Within r2SCAN, Zr6Ni16Ga7 (Fm-3m, cubic) is found to have a theoretical band gap E_g of 0.00 eV.
HfMnC (P-62m, hexagonal) (-1.6% (0001) biaxial strain) was studied in r2SCAN, where its theoretical band gap E_g equals 0.00 eV.
Within HSE06, Rb2FeSbF6 (I4/mmm, tetragonal) is found to have a theoretical band gap E_g of 2.09 eV.
Within r2SCAN, Zn4SiN4 (Pnma) is found to have a theoretical band gap E_g of 1.23 eV.
The (10-10) face of La2PdAl6 (P-3m1, trigonal) (film thickness 15.7 Å) was studied in r2SCAN, where its theoretical band gap E_g equals 0.00 eV.
Within HSE06, Zr2Ta3NbN2 (P4mm, tetragonal) (+1.6% (001) biaxial strain) is found to have a theoretical band gap E_g of 0.00 eV.
Mg2Zn3S3Se2 (R3m, rhombohedral) (with the lattice vectors of Cd2Zn3S3Se2) was studied in HSE06, where its theoretical band gap E_g equals 2.55 eV.
MnSeO4 (Pmn21) was studied in HSE06, where its theoretical band gap E_g equals 4.05 eV.
Ti6N2O (P-31m, trigonal) was studied in HISS, where its theoretical band gap E_g equals 0.00 eV.
Ba3SiSe3SO (Cm) was studied in DD-r²SCANH, where its theoretical band gap E_g equals 4.33 eV.
Within PBEsol, Cu7Si (Fm-3m, cubic) is found to have a theoretical band gap E_g of 0.00 eV.
ZrTaFe2 (P4/mmm, tetragonal) was studied in HSE06, where its theoretical band gap E_g equals 0.00 eV.